Computed values

ScSbSe3 (space group P2_1/m), at 300 K / r²SCAN+rVV10 / phonon frequency below which 50% of the heat is carried for a grain size of 100 nm 45 cm^-1 / phonon frequency below which 90% of the heat is carried for a grain size of 100 nm 115 cm^-1
Rh6Sr2As5 (space group I4/mmm) / r2SCAN / theoretical energy band gap 0.00 eV
SnCu4Mn (space group F-43m) / r2SCAN / elastic stiffness C11 199 GPa / elastic stiffness C12 90.1 GPa / elastic stiffness C44 69.6 GPa
GaK4Br7 (space group C2) / r²SCAN+rVV10 shifted to the HSE06 gap / direct absorption edge (α = 1 μm⁻¹) 4.08 eV / theoretical E_onset − E_g 0.13 eV / direct absorption edge (α = 10 μm⁻¹) 4.41 eV / α at 589 nm (direct transitions only) 0.00 per μm / η_max of an ideal 0.5 μm thick solar cell (direct transitions only) 0.0 %
Ru4Ti3Sc (space group Pmmm) / r2SCAN (remark: metallic, and in good metals electrons carry most of the heat) / ratio of bulk modulus to shear modulus 2.00 / longitudinal speed of sound 6.47 km/s / shear wave velocity 3.55 km/s / average acoustic velocity 3.95 km/s / characteristic Debye temperature Θ 479 K / lower limit of lattice thermal conductivity 1.2 W m⁻¹ K⁻¹
C26H28Cl2CuN4Se4 (space group P-1) / r²SCAN+rVV10 / E_hull 229 meV atom⁻¹ / E_coh 4.68 eV per atom / D_calc 2.01 g/cm^3
IrRhGe2 (space group P2_1/m) / r2SCAN / optical reflectivity R at 450 nm 47 % / optical reflectivity R at 550 nm 45 % / optical reflectivity R at 633 nm 46 % / optical reflectivity R at 650 nm 46 %
Bi3Fe5O12 (space group Ia-3d) / r²SCAN+U / atomic volume 12.6 A^3/atom
Al4YSr (space group F-43m), +1% biaxial strain in the (110) plane / PBEsol / theoretical energy band gap 0.00 eV
ordered CdTe0.25Se0.75 (space group P-43m), XPS Se 3d5/2 signal / HSE06 / core-electron binding energy (CEBE) measured from the VB top 52.39 eV
InRh5YAs2 (space group P4/mmm) / r2SCAN / Y 4d projected DOS at the Fermi level (states/eV per Y atom) 0.12 / Rh 4d projected DOS at the Fermi level (states/eV per Rh atom) 0.79 / In 5s projected DOS at the Fermi level (states/eV per In atom) 0.097 / In 5p projected DOS at the Fermi level (states/eV per In atom) 0.057 / As 4s projected DOS at the Fermi level (states/eV per As atom) 0.013 / As 4p projected DOS at the Fermi level (states/eV per As atom) 0.17
Al5CuRh4 (space group P4/mmm) / r2SCAN / Drude plasma energy ħΩ_p 4.41 eV / RMS Fermi velocity 6.81 ×10⁵ m/s / ρλ 19.2 ×10⁻¹⁶ Ω m² / smallest intraband plasma frequency 4.32 eV / highest plasma frequency ω_p in any direction 4.58 eV / resistivity–mean free path product along the best axis 16.7 ×10⁻¹⁶ Ω m²